Simulation summary

pyrochlore scandium pyrosilicate [Fd3̄m], O(1s) photoemission peak by HSE06 -> core-level-to-VBM binding energy difference 527.36 eV
K4AuBr3 [Cmmm] by r2SCAN+rVV10 -> energy above the ground-state hull 37 meV/atom, cohesive energy 3.01 eV atom⁻¹, D_calc 3.50 g/cm^3, formation energy with SOC -1.495 eV atom⁻¹